{"compound": "Hf3O8Sn", "space_group": "P2, no. 3", "system": "substitutional niobium impurity at the hafnium site (Nb(Hf)), 1a (0, 0, 0)", "method": "r2SCAN with HSE06 band edges", "remark": "further charges may be stable", "full width at half maximum of the emission band at 300 K for hole capture at charge 0 [eV]": 0.64}
{"compound": "Cl9Cs3Na2Pu", "space_group": "P-3m1, no. 164", "method": "hybrid DFT (HSE06)", "computed energy band gap [eV]": 1.50}
{"compound": "B12Th", "space_group": "Fm-3m, no. 225", "method": "DFT (r2SCAN)", "mean Bader charge on thorium atoms [e]": 2.06, "mean Bader charge on boron atoms [e]": -0.17}
{"compound": "Co2InTa2", "space_group": "P4/mbm, no. 127", "method": "DFT (r2SCAN)", "magnitude of the spin contribution to the cobalt magnetic moment in the presence of SOC [μ_B]": 1.01}
{"compound": "Al2AsP", "space_group": "P-4m2, no. 115", "method": "DFT (PBEsol)", "computed min. direct gap [eV]": 1.329}
{"compound": "rhombohedral AgBiSe2", "space_group": "R-3m", "system": "holes", "method": "HSE06 + SOC", "peak τ-scaled power factor σS²/τ at 300 K [×10¹⁰ W/(m K² s)]": 47, "peak τ-scaled power factor σS²/τ at 600 K [×10¹⁰ W/(m K² s)]": 120, "peak τ-scaled power factor σS²/τ at 900 K [×10¹⁰ W/(m K² s)]": 190}
{"compound": "Ba2GaO5Sc", "space_group": "Imma, no. 74", "system": "at a temperature of 300 K", "method": "DFT (r2SCAN)", "κ_L [W/(m·K)]": 3.2, "k_L (no isotope scattering) [W/(m·K)]": 3.2, "lattice thermal conductivity including grain-boundary scattering (100 nm grains) [W/(m·K)]": 2.4, "phononic thermal diffusivity [mm²/s]": 1.4, "isochoric heat capacity per unit volume [MJ/(m³ K)]": 2.25, "heat-capacity-weighted anharmonic linewidth (% of frequency)": 3.3}
{"compound": "Ga2NAs", "space_group": "R3m", "system": "at 3 GPa", "method": "HISS", "mean density of states in a window of roughly ±0.2 eV centred on E_F [states/eV per atom]": 0.071}
{"compound": "AgLi2PaSe4", "space_group": "P2/m, no. 10", "method": "DFT (r2SCAN)", "m_h* at 14° from [10−1] [m_0]": 0.24, "m_h* at 12° from [101] [m_0]": 0.80, "hole eff. mass (b direction) [m_0]": 1.2}
{"compound": "Cd2LaPd (1 1 3) surface", "space_group": "Cmcm, no. 63", "method": "r2SCAN+rVV10", "surface energy γ [J/m2]": 1.25}
{"compound": "La2Mo2O9", "space_group": "P1, no. 1", "method": "hybrid DFT (HSE06)", "ε_inf": 4.03, "refractive index (RI)": 2.01, "double refraction": 0.085, "reflectivity below the band gap": 0.112, "electronic polarizability volume [Å³ per formula unit]": 22.4}
{"compound": "VFe2B4", "space_group": "Immm", "method": "DFT (r2SCAN)", "ratio of the second-largest to the largest principal plasma energy": 0.83, "solar absorption efficiency of a flat surface [%]": 44, "visible light transmission (VLT) at 10 nm film thickness [%]": 23, "plasmonic quality factor −ε_1/ε_2 at 633 nm": 0.00, "reflectivity at 633 nm [%]": 53, "variation of reflectance R with polarisation at 633 nm [points]": 3}
{"compound": "rhombohedral AlLaO3", "system": "nitrogen–vacancy defect pair (N(O)–V(La))", "method": "hybrid DFT (HSE06)", "remark": "the host may rearrange around N_O–v_La(0)", "E_b (neutral pair from neutral constituents, positive if bound) [eV]": 4.13}
{"compound": "C15H13Cl4N3Zn", "space_group": "Imm2, no. 44", "method": "r2SCAN+rVV10", "E_f [eV atom⁻¹]": -0.23}
{"compound": "Cu5Pd6Si", "space_group": "Cmmm, no. 65", "method": "DFT (r2SCAN)", "imaginary part of the interband dielectric function at 0.5 eV": 52, "imaginary part of the interband dielectric function at 0.75 eV": 43, "imaginary part of the interband dielectric function at 1 eV": 37, "imaginary part of the interband dielectric function at 1.25 eV": 34, "imaginary part of the interband dielectric function at 1.5 eV": 28, "imaginary part of the interband dielectric function at 2 eV": 17}
{"compound": "AuLi3O3", "space_group": "P42/mnm, no. 136", "method": "DFT (r2SCAN)", "electron mass m* in the basal (ab) plane [m_0]": 1.2, "conduction-band effective mass along c [m_0]": 5.9}